DFT results

With PBEsol+DMFT, we obtain for orthorhombic CN2V2Zr in Imm2, no. 44 an electronic specific-heat coefficient γ of 12.468 mJ/(mol K²). With PET-OMAD-S (machine-learned potential), we obtain for zinc blende magnesium selenide (MgSe) a mean linear thermal expansivity at room temperature of 5.568 ppm/°C, a macroscopic Grüneisen parameter at room temperature of 0.505, an isobaric heat capacity at room temperature of 46.30 J/(mol K) and an entropy at 298.15 K of 69.48 J/(mol K). In the lab, MgSe (rock salt, Fm-3m) shows a heat capacity of 47.98 J/(mol K) (298 K) and a standard entropy of 62.76 J/(mol K) (298 K). With r2SCAN, we obtain for Sc2MnIn in P4/mmm a convex hull distance ΔE_hull of 35 meV/atom, a cohesion energy of 3.75 eV/atom, a total density of states (TDOS) at EF of 0.82 per eV per atom, a band value of the electronic specific heat coefficient of 7.68 mJ/(mol K²) and a crystal density of 5.16 g/cm3. With r2SCAN+rVV10, we obtain for amorphous SiSrCaON (25.9 at.% Si, 14.5 at.% Sr, 3.5 at.% Ca, 28.6 at.% O and 27.5 at.% N) (remark: a learned potential made the glass) a S_vib at room temperature of 2.06 k_B per atom and an energy of zero-point motion of 87.5 meV/atom. Calculations on tetragonal CuHf2Pt9 in P4/mmm, no. 123 with r2SCAN yield a convex hull distance ΔE_hull of 3 meV/atom, a cohesion energy of 6.46 eV/atom, a total density of states (TDOS) at EF of 0.73 per eV per atom, a band value of the electronic specific heat coefficient of 20.8 mJ/(mol K²), a crystal density of 19.38 g/cm3 and a SOC-corrected formation energy of -0.791 eV/atom. With r2SCAN, we obtain for trigonal Mn2Rh3Sb in P-3m1, no. 164 a convex hull distance ΔE_hull of 3 meV/atom, a cohesion energy of 4.75 eV/atom, a total density of states (TDOS) at EF of 0.24 per eV per atom, a band value of the electronic specific heat coefficient of 3.30 mJ/(mol K²), a crystal density of 9.98 g/cm3 and a SOC-corrected formation energy of -0.520 eV/atom. Calculations on Fe-P-Co glass (10 at.% P and 5 at.% Co, balance Fe) with r2SCAN (remark: a learned potential made the glass; some cells are partly ordered) yield a S_vib at room temperature of 3.43 k_B per atom and an energy of zero-point motion of 38.6 meV/atom. Calculations on cubic GaHf3 in Pm-3n, no. 223 with PET-OMAD-S (machine-learned potential) yield a softest optical mode frequency at q = 0 (negative if unstable) of 63.34 cm-1, a mean linear thermal expansivity at room temperature of 9.973 ppm/°C, a macroscopic Grüneisen parameter at room temperature of 1.544, an isobaric heat capacity at room temperature of 98.72 J/(mol K) and an entropy at 298.15 K of 174.08 J/(mol K). With r2SCAN+rVV10, we obtain for monoclinic Ba3Bi4Sc2 in C2/m, no. 12 a convex hull distance ΔE_hull of 67 meV/atom, a cohesion energy of 3.80 eV/atom, a total density of states (TDOS) at EF of 0.19 per eV per atom, a band value of the electronic specific heat coefficient of 3.96 mJ/(mol K²), a crystal density of 6.36 g/cm3 and a SOC-corrected formation energy of -0.974 eV/atom. Calculations on orthorhombic Ag2Fe2Y5 in Cmce, no. 64 with r2SCAN yield a convex hull distance ΔE_hull of 109 meV/atom, a cohesion energy of 4.01 eV/atom, a total density of states (TDOS) at EF of 0.97 per eV per atom, a band value of the electronic specific heat coefficient of 20.52 mJ/(mol K²) and a crystal density of 5.85 g/cm3. With r2SCAN+U, we obtain for monoclinic AgCrO8S2 in C2/m, no. 12 a vibrational contribution to the entropy at 50 K of 28 J/(mol K), a vibrational contribution to the entropy at 100 K of 73 J/(mol K), a vibrational contribution to the entropy at 200 K of 157 J/(mol K), a vibrational contribution to the entropy at 298 K of 227 J/(mol K), a vibrational contribution to the entropy at 600 K of 386 J/(mol K) and a vibrational contribution to the entropy at 1000 K of 524 J/(mol K). With r2SCAN, we obtain for tetragonal NiPt6Sc in P4/mmm, no. 123 a convex hull distance ΔE_hull of 21 meV/atom, a cohesion energy of 5.94 eV/atom, a total density of states (TDOS) at EF of 0.94 per eV per atom, a band value of the electronic specific heat coefficient of 17.68 mJ/(mol K²), a crystal density of 17.53 g/cm3 and a SOC-corrected formation energy of -0.565 eV/atom. Calculations on tetragonal N2ScTi in P4/mmm, no. 123 (on the lattice of ScZrN2) with PBEsol+DMFT yield an electronic specific-heat coefficient γ of 3.880 mJ/(mol K²). Calculations on Ba4Pd5As5 in Cmcm with r2SCAN yield a convex hull distance ΔE_hull of 0.0 meV/atom, a cohesion energy of 4.07 eV/atom, a total density of states (TDOS) at EF of 0.37 per eV per atom, a band value of the electronic specific heat coefficient of 12.0 mJ/(mol K²) and a crystal density of 7.15 g/cm3. Calculations on Co-alloyed AuSn4 (Co site fraction 2/4 on the Au sublattice) with r2SCAN yield a relative volume change upon formation from the pure elements of -4.66 %, an enthalpy of formation of -0.0522 eV/atom and a signed distance to the convex hull of competing phases (negative if stable) of 0.0016 eV/atom. With PET-MAD, harmonic, on a structure that the potential relaxed and DFT didn't, we obtain for monoclinic Al2O5Sr2 in Cc, no. 9 an upper-to-lower edge frequency ratio of the lowest phonon band gap (machine-learning potential, 1 if no gap) of 1.3, a vibrational zero-point energy calculated with a machine learning force field of 70.2 meV/atom and a S_vib (298 K, MLIP) of 182.7 J/(mol K). Calculations on tetragonal Ba2Ge4Pt3Rh in P-4m2, no. 115 with r2SCAN yield a convex hull distance ΔE_hull of 59 meV/atom, a cohesion energy of 4.99 eV/atom, a total density of states (TDOS) at EF of 0.57 per eV per atom, a band value of the electronic specific heat coefficient of 13.4 mJ/(mol K²), a crystal density of 10.05 g/cm3 and a SOC-corrected formation energy of -0.771 eV/atom. With r2SCAN, we obtain for hexagonal Sb2SiTi6 in P-62m, no. 189 a convex hull distance ΔE_hull of 0.0 meV/atom, a cohesion energy of 4.85 eV/atom, a total density of states (TDOS) at EF of 0.41 per eV per atom, a band value of the electronic specific heat coefficient of 8.73 mJ/(mol K²), a crystal density of 5.80 g/cm3 and a SOC-corrected formation energy of -0.644 eV/atom. Calculations on rhombohedral CCr2Zn in R-3m, no. 166 with PBEsol+DMFT yield an electronic specific-heat coefficient γ of 12.064 mJ/(mol K²). With r2SCAN, we obtain for tetragonal Cu2GePdS4 in I-42m, no. 121 a convex hull distance ΔE_hull of 102 meV/atom, a cohesion energy of 3.79 eV/atom, a total density of states (TDOS) at EF of 0.54 per eV per atom, a band value of the electronic specific heat coefficient of 10.08 mJ/(mol K²) and a crystal density of 4.86 g/cm3. With r2SCAN, we obtain for monoclinic FeNiSe4 in P2_1/c, no. 14 a vibrational contribution to the entropy at 50 K of 10.2 J/(mol K), a vibrational contribution to the entropy at 100 K of 48.6 J/(mol K), a vibrational contribution to the entropy at 200 K of 124.2 J/(mol K), a vibrational contribution to the entropy at 298 K of 178.2 J/(mol K), a vibrational contribution to the entropy at 600 K of 278.4 J/(mol K) and a vibrational contribution to the entropy at 1000 K of 354.0 J/(mol K). With r2SCAN, we obtain for tetragonal La2Pt2Sr in P4/mbm, no. 127 a convex hull distance ΔE_hull of 83 meV/atom, a cohesion energy of 5.14 eV/atom, a total density of states (TDOS) at EF of 0.80 per eV per atom, a band value of the electronic specific heat coefficient of 9.40 mJ/(mol K²), a crystal density of 9.06 g/cm3 and a SOC-corrected formation energy of -0.909 eV/atom. Calculations on tetragonal As2CaRh4 in P4_2/mnm, no. 136 with r2SCAN yield a convex hull distance ΔE_hull of 35 meV/atom, a cohesion energy of 4.91 eV/atom, a total density of states (TDOS) at EF of 0.51 per eV per atom, a band value of the electronic specific heat coefficient of 8.47 mJ/(mol K²) and a crystal density of 8.80 g/cm3. Calculations on orthorhombic CuP3Si2 in Imm2, no. 44 with r2SCAN yield a vibrational contribution to the entropy at 50 K of 7.8 J/(mol K), a vibrational contribution to the entropy at 100 K of 31.2 J/(mol K), a vibrational contribution to the entropy at 200 K of 84.0 J/(mol K), a vibrational contribution to the entropy at 298 K of 129.0 J/(mol K), a vibrational contribution to the entropy at 600 K of 222.6 J/(mol K) and a vibrational contribution to the entropy at 1000 K of 297.0 J/(mol K). With r2SCAN, we obtain for trigonal Ba3Nb2NpO9 in P-3m1, no. 164 a convex hull distance ΔE_hull of 39 meV/atom, a cohesion energy of 6.44 eV/atom, a total density of states (TDOS) at EF of 0.29 per eV per atom, a band value of the electronic specific heat coefficient of 10.3 mJ/(mol K²), a crystal density of 7.25 g/cm3 and a SOC-corrected formation energy of -3.180 eV/atom. Calculations on orthorhombic ordered Ge0.125Si0.875 in Cmm2, no. 35 with PET-OMAD-S (machine-learned potential) yield a softest optical mode frequency at q = 0 (negative if unstable) of 94.53 cm-1, a mean linear thermal expansivity at room temperature of 2.950 ppm/°C, a macroscopic Grüneisen parameter at room temperature of 0.437, an isobaric heat capacity at room temperature of 20.62 J/(mol K) and an entropy at 298.15 K of 22.49 J/(mol K). Calculations on trigonal Re2S4Se2Ti in P3m1, no. 156 (at 1 GPa) with PBEsol+DMFT yield an electronic specific-heat coefficient γ of 14.229 mJ/(mol K²). Calculations on amorphous B55Si24N21 at 2.446 g/cm³ with r2SCAN+rVV10 (remark: a learned potential made the glass; the alloy has partly unmixed) yield a S_vib at room temperature of 1.27 k_B per atom and an energy of zero-point motion of 110 meV/atom. With r2SCAN, we obtain for tetragonal CaPd3Y2 in P4/mmm, no. 123 a convex hull distance ΔE_hull of 9 meV/atom, a cohesion energy of 4.61 eV/atom, a total density of states (TDOS) at EF of 0.53 per eV per atom, a band value of the electronic specific heat coefficient of 7.56 mJ/(mol K²) and a crystal density of 6.87 g/cm3. With r2SCAN, we obtain for cubic Pd3Sb4Zr3 in I-43d, no. 220 a constant-volume heat capacity at 50 K of 94 J/(mol K), a constant-volume heat capacity at 100 K of 182 J/(mol K), a constant-volume heat capacity at 200 K of 229 J/(mol K), a constant-volume heat capacity at 298 K of 240 J/(mol K), a constant-volume heat capacity at 600 K of 247 J/(mol K) and a constant-volume heat capacity at 1000 K of 249 J/(mol K). Calculations on orthorhombic MgO11Ti5 in Cmc2_1, no. 36 with r2SCAN, harmonic, at constant volume yield a CV(298 K) from r2SCAN harmonic phonons of 313 J/(mol K). Calculations on tetragonal Mo2RuTi2 in I4/mmm, no. 139 with r2SCAN yield a convex hull distance ΔE_hull of 0.0 meV/atom, a cohesion energy of 5.84 eV/atom, a total density of states (TDOS) at EF of 0.44 per eV per atom, a band value of the electronic specific heat coefficient of 5.15 mJ/(mol K²) and a crystal density of 8.51 g/cm3.